DFT (r2SCAN) run on cubic Sc2O3 [Ia-3], Mg on Sc's site next to Si on Sc's site finished: E(2+/+) - E_VBM = 0.06 eV, E(+/0) - E_VBM = 0.36 eV, E(0/2-) - E_VBM = 4.46 eV
hybrid DFT (HSE06) run on TlCuThSe3 [Cmcm, No. 63], point defect Nb_{Th} finished: E(+/0) - E_VBM = 0.82 eV, E_CBM - E(+/0) = 1.43 eV, E(0/-) - E_VBM = 1.21 eV, E_CBM - E(0/-) = 1.05 eV, E(-/2-) - E_VBM = 1.93 eV, E_CBM - E(-/2-) = 0.32 eV